* La<sub>4</sub>Mn<sub>3</sub>RuSi<sub>4</sub> [Pmm2]: PBEsol cell volume V 239.7 Å³, number of formula units Z 1
* Pb2HfZrO6 [P4/mmm]: PBEsol cell volume V (10 atoms) 140.9 Å³